Computed values

Task: estimate the PET-MAD-S 1.6 (machine-learned potential) result for Al3B2P5 in R3m.
Answer: lowest optical phonon at the zone centre (negative if imaginary) 82.66 cm⁻¹, mean lattice thermal conductivity at 300 K 41.72 W/(m K), lattice thermal conductivity across the c axis at 300 K 45.03 W/(m K) and mean lattice thermal conductivity at 300 K with a single isotope of each element 42.05 W/(m K)

Task: estimate the DFT (r2SCAN) result for orthorhombic ScHf5Si4 in Amm2, #38.
Answer: highest vibration at Γ, without the longitudinal shift 405 cm⁻¹, lowest optical vibration 97 cm⁻¹ and frequency of Sc in step with its own copies 233 cm⁻¹